First-principles data

PdCd$_{3}$ (Pm-3m, #221) by GGA-PBEsol → volume of the unit cell (4 atoms) 72.06 Å³, volume per atom 18.02 Å³
MgCdAl4O8 (F-43m) by GGA-PBEsol → volume of the unit cell 564.5 Å³, number of atoms in the cell 56
TaWGeSi3 (P4mm) by r²SCAN → volume of the unit cell 86.05 Å³, number of atoms in the cell 6
BiSbTe$_{3}$ (Immm, #71) by MACE-MPA-0 (machine-learned potential) → volume of the unit cell 668.7 Å³, number of formula units Z 4
NbS$_{2}$ (niobium disulphide) (P4$_{2}$/mnm, #136) by PET-OMAD-S (machine-learned potential) → volume of the unit cell 117.6 Å³, number of formula units Z 2
Ac$_{8}$Pd$_{9}$Se$_{12}$ (I-42d, #122) by r²SCAN → volume of the unit cell (116 atoms) 2819 Å³
layered perovskite SRO214 (I4/mmm, #139) by HSE06+D3 → volume of the unit cell (14 atoms) 185.6 Å³, volume per atom 13.26 Å³
KInO2 (P63/mmc) by r²SCAN → volume of the unit cell (Z = 2) 115.7 Å³, volume per atom 14.46 Å³
Np$_{2}$OBr$_{8}$ (Immm, #71) by r2SCAN+rVV10 → volume of the unit cell 794.4 Å³, number of atoms in the cell 22, volume per atom 36.11 Å³
Ba$_{3}$SrAu$_{2}$O (C2/m, #12) by GGA-PBEsol → volume of the unit cell 429.0 Å³, number of atoms in the cell 14, volume per atom 30.64 Å³
NbVMo (I4mm, #107) by r²SCAN → volume of the unit cell 93.36 Å³, number of atoms in the cell 6
Ni$_{4}$MnO$_{5}$ (C2/m, #12) by r2SCAN+U → volume of the unit cell (Z = 2) 189.4 Å³
MgTi$_{2}$O$_{4}$ (Cmcm, #63) by HSE → volume of the unit cell 271.8 Å³, number of atoms in the cell 28
cubic strontium titanium oxide (Pm-3m, #221) by GGA-PBE → volume of the unit cell (Z = 1) 61.21 Å³
KCuI$_{3}$ (C2/m, #12) by r²SCAN → volume of the unit cell (Z = 4) 742.4 Å³
Y$_{4}$AuZn (P4/mmm, #123) by BEEF-vdW → volume of the unit cell 160.2 Å³, number of formula units Z 1
TlFeBr3 (Pnma) by GGA-PBEsol → volume of the unit cell (Z = 4) 522.1 Å³
BaCuVSe4 (Ama2) by r2SCAN+rVV10 → volume of the unit cell (Z = 4) 761.9 Å³, volume per atom 27.21 Å³
Ga3P2As (C2/m) by MACE-MPA-0 (machine-learned potential) → volume of the unit cell 520.2 Å³, number of formula units Z 4
Ag2Pt3Zn (P4/mmm) by HSE → volume of the unit cell (Z = 1) 93.50 Å³
Zr$_{5}$Rh$_{3}$H (P6$_{3}$/mcm, #193) by r²SCAN → volume of the unit cell (Z = 2) 309.6 Å³
C$_{7}$Si$_{5}$ (Cm, #8) by SevenNet-0 (machine-learned potential) → volume of the unit cell 232.1 Å³, number of atoms in the cell 24, volume per atom 9.671 Å³
BaCuO$_{6}$I (P312, #149) by r²SCAN → volume of the unit cell (Z = 1) 133.8 Å³
GaAl$_{2}$P$_{3}$ (P3m1, #156) by LDA → volume of the unit cell 119.4 Å³, number of formula units Z 1
K$_{2}$PbIn$_{2}$O$_{6}$ (C2/m, #12) by r²SCAN → volume of the unit cell (22 atoms) 353.5 Å³
K$_{5}$PtAuO$_{2}$ (P4/mmm, #123) by GAM → volume of the unit cell (Z = 1) 274.0 Å³
N$_{2}$Te$_{3}$O$_{2}$ (C2/c, #15) by rVV10 (remark: doubtful) → volume of the unit cell 519.2 Å³, number of formula units Z 4, volume per atom 18.54 Å³
α-tin(II) sulfide (Pnma, #62) by r2SCAN+rVV10 → volume of the unit cell (Z = 4) 196.5 Å³
MgCdSe$_{2}$ (I-42d, #122) by PET-OMat-S+D3(BJ) (machine-learned potential) → volume of the unit cell 435.2 Å³, number of formula units Z 4
LiAlS$_{2}$ (lithium aluminum disulfide) (P4$_{1}$2$_{1}$2, #92) by HSE → volume of the unit cell (16 atoms) 328.8 Å³, volume per atom 20.55 Å³
NiTeSe$_{2}$ (R-3m, #166) by r²SCAN → volume of the unit cell (hexagonal axes, Z = 3) 271.6 Å³
Sn$_{5}$C$_{3}$ (Pmm2, #25) by PET-MAD-S 1.6 (machine-learned potential) → volume of the unit cell 156.4 Å³, number of atoms in the cell 8